First-principles data

formula; space group; theory; result
Sc2SiO4(CO3); P-1; r²SCAN; "unit cell volume 222.2 Å³; number of formula units Z 2"
CuNi2O2(BO3); P2/m; r²SCAN; "cell volume V 163.4 Å³; number of formula units Z 2"
Nb2O3; C2/c; HSE06; unit-cell volume (Z = 4) 222.8 Å³
Mg3As2; Pn-3m; r²SCAN; unit cell volume (10 atoms) 234.1 Å³
AgBiF4; R-3m; LDA; unit cell volume (hexagonal axes, 18 atoms) 261.6 Å³
CrB-type TiB; -; MS-PBEl; "conventional cell volume 85.30 Å³; number of formula units Z 4; volume per atom 10.66 Å³"
Al2PI2Br; I-42d; PBE0; "conventional cell volume (Z = 16) 3071 Å³; volume per atom 31.99 Å³"
NiSi; Pmmn; LDA; "cell volume 43.64 Å³; number of formula units Z 2"